r2SCAN+rVV10 run on Sr4SbNTe in Cmcm, orthorhombic finished: rms displacement at 298 K (N, a) = 0.085 Å, rms displacement at 298 K (N, b) = 0.125 Å, rms displacement at 298 K (N, c) = 0.084 Å, rms displacement at 298 K (Te, a) = 0.110 Å, rms displacement at 298 K (Te, b) = 0.096 Å, rms displacement at 298 K (Te, c) = 0.110 Å